First-principles data

| Crystal | Space group | Functional | Remark | Result |
|---|---|---|---|---|
| Sn5S2Se3 | R-3m | DFT (PBE) | - | unit cell volume (hexagonal axes) 799.1 Å³; number of formula units Z 3 |
| Fe$_5$Co$_2$Pd$_2$Ni | #38 | DFT (PBEsol) | - | cell volume V (Z = 2) 238.5 Å³ |
| CoNiGe$_2$ | #26 | N12 | doubtful: it relaxed to a cell whose proportions differ from the given one's by over 8% | unit-cell volume 101.3 Å³; number of formula units Z 2 |
| Nb$_2$Mo$_4$IrPt | #47 | DFT (PBEsol) | - | volume of the conventional unit cell (8 atoms) 125.3 Å³; volume per atom 15.66 Å³ |
| body-centered tetragonal lithium boron nitride | - | DFT (r2SCAN) | - | cell volume V 443.0 Å³; number of formula units Z 8 |
| LaPdSb | #186 | DFT (r2SCAN) | - | conventional cell volume (Z = 2) 153.1 Å³ |
| delafossite silver indium oxide | - | DFT (PBEsol) | - | volume of the conventional unit cell (hexagonal axes, 12 atoms) 175.2 Å³ |
| BiCsSe$_2$ | #166 | HISS | - | unit cell volume (hexagonal axes, Z = 3) 403.8 Å³; volume per atom 33.65 Å³ |
| NiFeReO6 | P42nm | r2SCAN+U | - | cell volume V (Z = 2) 189.9 Å³ |
| Ti$_3$Mo$_5$Rh$_2$ | #123 | DFT (r2SCAN) | - | cell volume 153.0 Å³; number of atoms in the cell 10; volume per atom 15.30 Å³ |
| Yb$_2$SO | #123 | DFT (PBE) | - | cell volume V (4 atoms) 72.40 Å³ |
| Tl4V2O7 | P-3m1 | DFT (r2SCAN) | - | volume of the conventional unit cell 237.5 Å³; number of atoms in the cell 13; volume per atom 18.27 Å³ |
| MnTe | I-4m2 | DFT (PBEsol) | - | volume of the conventional unit cell 114.8 Å³; number of atoms in the cell 4 |
| dinickel boride (Ni$_2$B) | #140 | DFT (PBEsol) | - | cell volume 101.9 Å³; number of atoms in the cell 12 |
| FeB-type titanium monoboride | - | SevenNet-l3i5 (machine-learned potential) | - | unit cell volume 85.21 Å³; number of atoms in the cell 8; volume per atom 10.65 Å³ |
| CrMoCN | #156 | r2SCAN+rVV10 | - | cell volume (Z = 1) 36.83 Å³ |
| Zr8Mo | I4/mmm | SevenNet-l3i5 (machine-learned potential) | doubtful: it relaxed to a cell whose proportions differ from the given one's by over 8% | unit cell volume (Z = 2) 408.0 Å³ |
| yttrium orthoaluminate (YAlO$_3$) | #62 | hybrid DFT (HSE06) | - | unit-cell volume 202.6 Å³; number of atoms in the cell 20; volume per atom 10.13 Å³ |
| Cd$_2$SnGeAs$_4$ | #5 | DFT (LDA) | - | unit cell volume 411.5 Å³; number of atoms in the cell 16 |
| cesium azide (CsN$_3$) | #166 | mBEEF | - | cell volume V (hexagonal axes) 338.2 Å³; number of atoms in the cell 12 |
| Li$_2$MnN$_2$ | #164 | LAK | - | unit-cell volume 42.12 Å³; number of atoms in the cell 5 |
| TaNbWMo | #65 | DFT (PBEsol) | - | volume of the unit cell 262.6 Å³; number of formula units Z 4 |
| AlH2Cl3 | Cmcm | r2SCAN+rVV10 | - | unit cell volume 472.1 Å³; number of formula units Z 4; volume per atom 19.67 Å³ |
| NbTi | Pm-3m | DFT (PBE) | - | unit-cell volume (Z = 1) 34.91 Å³ |